DFT results

thortveitite-type Mg2As2O7 by r²SCAN+rVV10 → density 4.00 g/cm^3, energy relative to the most stable decomposition products 8 meV atom⁻¹, cohesive energy per atom 4.79 eV/atom; vs observed: density 3.982 g/cm³ (thortveitite type, directly measured density)